Computed values

crystal & space group & case & theory & remark & result \\
\hline
Pt2ZrO4 & I4_1/a & - & r2SCAN meta-GGA & - & D_calc 11.39 g cm⁻³; energy above the convex hull of competing phases 178 meV atom⁻¹; E_coh 5.77 eV atom⁻¹; total density of states (TDOS) at EF 0.11 per eV per atom \\
PrH2Br & R-3m & - & r2SCAN+rVV10 shifted to the HSE06 gap & - & static index of refraction (electronic only) 2.24; electronic part of the relative permittivity (εel) 5.02; refractive index n (λ = 589 nm) 2.40; long-wavelength birefringence 0.162; birefringence at 589 nm 0.263; direct-transition absorption onset at α = 1 × 10⁴ cm⁻¹ 2.74 eV \\
CaAgIn2 & R3m & - & PET-OMAD-S (machine-learned potential) & - & lowest zone-center optical phonon frequency (negative if imaginary) 65.63 cm⁻¹ \\
Pt2Al3Ge & Pnma & - & r2SCAN meta-GGA & - & D_calc 8.77 g cm⁻³; energy above the convex hull of competing phases 72 meV atom⁻¹; E_coh 5.16 eV atom⁻¹; total density of states (TDOS) at EF 0.34 per eV per atom \\
AgCu2Ga & P-6m2 & - & r2SCAN meta-GGA & - & bulk elastic modulus 121 GPa \\
GaAlSe2 & P-6m2 & -3% biaxial strain in the (0001) plane, other dimensions held & r2SCAN+D3(BJ) & doubtful & average electron effective mass 0.59 m_0 \\
LaNiAs2 & P4/nmm & - & PBEsol+DMFT & - & highest long-lived on-site d-electron moment in the paramagnetic (PM) phase 0.111 μ_B; largest instantaneous d-shell magnetic moment 1.010 μ_B; quasi-particle mass in units of the bare band mass 1.230 \\
Y3Pd3Ag2 & P6_3/mcm & (10-11) slab, 6.6 Å film & DFT (PBEsol) & - & calculated energy gap 0.00 eV \\